Simulation summary

MgCdSeTe (P4/mmm) by DFT (PBE) -> unit cell volume 101.7 Å³, number of formula units Z 1
Mo$_3$ReV$_4$ (Fmmm) by DFT (PBEsol) -> conventional cell volume (32 atoms) 447.8 Å³
CuAu$_2$ (I4/mmm) by DFT (PBEsol) -> unit cell volume 90.94 Å³, number of formula units Z 2
AlNiEr (P$\bar{6}$2m) by r2SCAN meta-GGA -> unit cell volume (Z = 3) 157.0 Å³
RhPb2 (I4/mcm) by r2SCAN meta-GGA -> conventional cell volume (12 atoms) 266.4 Å³
Ti$_3$WO$_8$ (P2/m) by DFT (PBEsol) -> conventional cell volume 127.0 Å³, number of formula units Z 1, volume per atom 10.59 Å³
Zn$_2$BeO$_3$ (Imm2) by r2SCAN+D3(BJ)-ATM -> conventional cell volume 118.0 Å³, number of atoms in the cell 12
FeMnCr$_2$N (P4/mmm) by r2SCAN meta-GGA -> unit cell volume (Z = 1) 57.90 Å³